Compound, Theory, Remark, Refractive index at 1550 nm
"glassy arsenic-selenium-sulfur (34 at.% As, 23 at.% Se and 43 at.% S)", r²SCAN with HSE06's shift, a learned potential made the glass, 2.558